According to r2SCAN, Sc2Au4Zn5 (Fmmm, no. 69) has a conventional cell volume (Z = 4) of 782.8 Å³.
At the PET-OMat-S (machine-learned potential) level, Ti2NbSn (Cmcm) shows a conventional cell volume of 290.8 Å³ and a number of atoms in the cell of 16.
At the PBEsol level, PdAuIn2 (Fm-3m, no. 225) shows a conventional cell volume (16 atoms) of 292.4 Å³ and a volume per atom of 18.28 Å³.
At the LAK level, Nb5Ge3 (I4/mcm, no. 140) shows a conventional cell volume (32 atoms) of 552.3 Å³.
At the r2SCAN level, Pd5Pt5In2 (C2/m) shows a conventional cell volume (24 atoms) of 377.3 Å³ and a volume per atom of 15.72 Å³.
At the PBE level, SrCa2F6 (P-3m1, no. 164) shows a conventional cell volume (Z = 1) of 134.8 Å³ and a volume per atom of 14.97 Å³.
At the PBE+D3(BJ) level, InS (P63/mmc, no. 194) shows a conventional cell volume (8 atoms) of 211.1 Å³.
At the r2SCAN level, CaZn2PCl3 (Pm, no. 6) shows a conventional cell volume of 173.7 Å³ and a number of atoms in the cell of 7.